Computed values

Sc2CrS4 (scandium chromium sulfide) (space group C2/m) by DFT-r2SCAN => softest optical mode frequency at q = 0 (negative if unstable) 115.2 cm⁻¹